Simulation summary

MoPtNi2 [I-4m2], (100) surface, d_slab = 3.6 Å | BEEF-vdW | theoretical band gap 0.0 eV
Pb11AuSn4Te16 [Cm], NM calculation | HSEsol | theoretical band gap 0.0 eV
CaHfTiIr2 [I-4m2] | r2SCAN | theoretical band gap 0.0 eV
CaZn2Si2 [P4/nmm] | r2SCAN | theoretical band gap 0.0 eV
MgScInBr6 [P312] | HSE06 | theoretical band gap 3.0 eV
HfZrSi2 [P4/mmm], +2% [100] uniaxial strain | PBEsol | theoretical band gap 0.0 eV
KCu2F8 [I422] | HSE06 | theoretical band gap 0.0 eV
Nd3Pt2 [R-3] | r2SCAN (remark: 4f levels left out) | theoretical band gap 0.0 eV
ScGa2Al3 [P-4m2] | HSE06 | theoretical band gap 0.0 eV
antifluorite Li2Te [Fm-3m] | HSE06 | theoretical band gap 3.2 eV
MgInAlO4 [R3m], +1% uniaxial strain along [0001] | PBEsol0 | theoretical band gap 4.9 eV
SrBi2Ta2O9 [I4/mmm] | r²SCAN+rVV10 | theoretical band gap 2.7 eV; vs experimental value: SrBi2Ta2O9 (Cmc21): band gap 3.94 eV (photoconductivity)
TiWCrC3 [P3m1], fixed TiWTaC3 cell | optB88-vdW | theoretical band gap 0.0 eV
CaBi2SnO6 [R3], +1% uniaxial strain along [11-20] | HSE06 | theoretical band gap 4.4 eV
Ni2RuZnC [P4/mmm] | HSE06 | theoretical band gap 0.0 eV
K3Tm3ZrS8 [R-3m] | r²SCAN+rVV10 (remark: 4f levels left out) | theoretical band gap 2.1 eV